Simulation summary

r²SCAN gives As₄CdGa₂Ge (space group I4̄2m) a volume of the unit cell of 384.1 Å³ and a number of formula units Z of 2.
PET-MAD-S 1.6 (machine-learned potential) gives NbP₂ (space group C2/m) a cell volume (12 atoms) of 193.3 Å³ and a volume per atom of 16.11 Å³.
MACE-MPA-0 (machine-learned potential) gives Ba₂NaO₃ (space group Immm) a conventional cell volume (12 atoms) of 230.8 Å³.
PET-OMAD-S (machine-learned potential) predicts that HgSn₂Te₅Zn₂ (space group P1) has a cell volume V of 301.3 Å³, a number of formula units Z of 1 and a volume per atom of 30.13 Å³.
r²SCAN predicts that NaPSr (space group P6̄2m) has a unit-cell volume (9 atoms) of 227.5 Å³.
vdW-DF-cx predicts that FeNbS₆Ta (space group P1) has a unit-cell volume (Z = 1) of 160.7 Å³.
AM05 predicts that cubic CaO₃Ti (space group Pm3̄m) has a conventional cell volume of 57.08 Å³ and a number of formula units Z of 1.
PBEsol gives C₄SiTi₂W (space group Cm) a cell volume V (16 atoms) of 194.4 Å³.
r²SCAN predicts that B₂C₆Ca (space group Fmm2) has a conventional cell volume (36 atoms) of 412.2 Å³ and a volume per atom of 11.45 Å³.
r²SCAN gives CuWO3 (space group P-4) a cell volume of 1083 Å³ and a number of formula units Z of 16.
SevenNet-0 (machine-learned potential) predicts that Zr2TiC3 (space group P-3m1) has a unit cell volume of 73.34 Å³, a number of formula units Z of 1 and a volume per atom of 12.22 Å³.
MACE-MPA-0 (machine-learned potential) gives MgO₂Zn (space group Pm) a cell volume of 147.6 Å³, a number of formula units Z of 3 and a volume per atom of 12.30 Å³.
HSE06+D3 gives C₂F₆O₆S₂Zn (space group R3̄) a unit cell volume (hexagonal axes, Z = 3) of 668.1 Å³.
r²SCAN predicts that Al₄BeMgN₈Si₂ (space group Pm) has a volume of the unit cell of 159.2 Å³ and a number of atoms in the cell of 16.
PBEsol gives AsBaCaF (space group P4/nmm) a unit-cell volume (8 atoms) of 208.6 Å³.
PET-OMAD-S (machine-learned potential) gives Bi₄Ni₄Sc₃Y (space group P4̄3m) a cell volume (Z = 1) of 241.3 Å³.